First-principles data

We ran r²SCAN on RbSc(AsO₄)F in Pna2₁, #33 and found that its E_hull is 0.0 meV per atom, its cohesive energy E_c is 5.15 eV per atom and its D_calc is 3.64 g/cm^3.